DFT results

Crystal & Space group & Theory & Bulk modulus [GPa] \\
\hline
ordered Cr2In0.5Ga0.5 & P4/nmm & PET-OMat-S (machine-learned potential) & 117 \\
ZnMnGa4S8 & C2 & r2SCAN meta-GGA & 48 \\